| Crystal | Symmetry | Method | Result |
|---|---|---|---|
| Mg2Zn3Ga3 | Pmmm | r2SCAN meta-GGA | average Bader volume of Mg 6.0 Å^3; average Bader volume of Zn 18.7 Å^3; average Bader volume of Ga 21.6 Å^3 |
| B<sub>4</sub>CrV<sub>3</sub> | Pmm2, orthorhombic | r2SCAN meta-GGA | average Bader volume of V 8.7 Å^3; average Bader volume of Cr 9.3 Å^3; average Bader volume of B 8.7 Å^3 |
| PtRuTiZn | F-43m, cubic | r2SCAN meta-GGA | average Bader volume of Ti 8.8 Å^3; average Bader volume of Ru 17.2 Å^3; average Bader volume of Pt 20.0 Å^3; average Bader volume of Zn 10.6 Å^3 |
| Fr2Hg2F7 | C2/m | r2SCAN meta-GGA | average Bader volume of Fr 38.8 Å^3; average Bader volume of Hg 17.5 Å^3; average Bader volume of F 16.2 Å^3 |
| LaLuO<sub>2</sub> | R-3m, rhombohedral | r2SCAN meta-GGA | average Bader volume of La 22.9 Å^3; average Bader volume of Lu 12.1 Å^3; average Bader volume of O 12.6 Å^3 |
| Mg4Pt5Ga | P4/mmm | r2SCAN meta-GGA | average Bader volume of Mg 5.2 Å^3; average Bader volume of Pt 24.5 Å^3; average Bader volume of Ga 10.1 Å^3 |
| MgP | P4<sub>2</sub>/mnm, tetragonal | r2SCAN meta-GGA | average Bader volume of Mg 7.0 Å^3; average Bader volume of P 38.1 Å^3 |
| Rb3SrCd2Br9 | P-3m1 | r2SCAN+rVV10 | average Bader volume of Rb 33.0 Å^3; average Bader volume of Sr 18.3 Å^3; average Bader volume of Cd 16.3 Å^3; average Bader volume of Br 41.6 Å^3 |
| LaRh<sub>3</sub>Sb<sub>2</sub> | C2/m, monoclinic | r2SCAN meta-GGA | average Bader volume of La 21.4 Å^3; average Bader volume of Rh 19.3 Å^3; average Bader volume of Sb 20.6 Å^3 |
| AuLaSb | P3m1, trigonal | r2SCAN+rVV10 | average Bader volume of La 23.0 Å^3; average Bader volume of Au 28.1 Å^3; average Bader volume of Sb 29.2 Å^3 |
| IO<sub>6</sub>Sr<sub>3</sub> | R-3, rhombohedral | r2SCAN meta-GGA | average Bader volume of Sr 17.9 Å^3; average Bader volume of I 11.2 Å^3; average Bader volume of O 17.1 Å^3 |
| ErHO<sub>12</sub>P<sub>4</sub> | P2<sub>1</sub>/c, monoclinic | r2SCAN meta-GGA | average Bader volume of Er 12.7 Å^3; average Bader volume of H 1.4 Å^3; average Bader volume of P 2.9 Å^3; average Bader volume of O 16.7 Å^3 |
| KO<sub>2</sub>Rb<sub>3</sub> | C2/m, monoclinic | r2SCAN+rVV10 | average Bader volume of Rb 26.4 Å^3; average Bader volume of K 20.6 Å^3; average Bader volume of O 21.7 Å^3 |
| AlGa<sub>2</sub>Sc<sub>6</sub> | P-62m, hexagonal | r2SCAN meta-GGA | average Bader volume of Sc 14.7 Å^3; average Bader volume of Ga 33.5 Å^3; average Bader volume of Al 36.1 Å^3 |
| olivine-type NaLuGeO4 | - | r2SCAN meta-GGA | average Bader volume of Na 8.2 Å^3; average Bader volume of Lu 12.3 Å^3; average Bader volume of Ge 7.9 Å^3; average Bader volume of O 16.2 Å^3 |
| NiCu4Zn5 | P4/mmm | r2SCAN meta-GGA | average Bader volume of Ni 12.2 Å^3; average Bader volume of Cu 12.6 Å^3; average Bader volume of Zn 12.0 Å^3 |